Compound; Symmetry; Case; Theory; Remark; Result
Ru2Ge3; P-4c2; holes; r2SCAN+SOC; The undoped crystal's own electrons and holes change the coefficient by 10 μV/K or more up to 10¹⁸ per cm³ at 600 K and up to 10¹⁹ at 900 K, and the second set's often at heavier doping and lower temperature too. Those values hang on the gap, and on giving electrons and holes the same relaxation time. HSE06 gives these bands a gap of 0.78 eV; "(PF/τ)_max (300 K, abs(S) ≥ 100 μV/K) 2.7 ×10¹⁰ W/(m K² s); (PF/τ)_max (600 K, abs(S) ≥ 100 μV/K) 7.0 ×10¹⁰ W/(m K² s); (PF/τ)_max (900 K, abs(S) ≥ 100 μV/K) 13 ×10¹⁰ W/(m K² s)"
antiperovskite Sc3InC; Pm-3m; electrons; r2SCAN+SOC; The undoped crystal's own electrons and holes change the coefficient by 10 μV/K or more up to 10²⁰ per cm³ at 300 K, up to 10²⁰ at 600 K and up to 10²¹ at 900 K, and the second set's often at heavier doping and lower temperature too. Those values hang on the overlap, and on giving electrons and holes the same relaxation time. r2SCAN can close a real gap. HSE06 gives these bands no gap; "maximum S²σ/τ at room temperature 5.0 ×10¹⁰ W/(m K² s); maximum S²σ/τ at 600 K 17 ×10¹⁰ W/(m K² s); maximum S²σ/τ at 900 K 26 ×10¹⁰ W/(m K² s)"